Tl2PuS3 in P2_1/m
functional: r2SCAN+rVV10
convex hull distance ΔE_hull: 25 meV/atom
cohesive energy per atom: 4.08 eV/atom
calculated density: 7.57 g/cm³
DFT+SOC formation energy: -1.103 eV/atom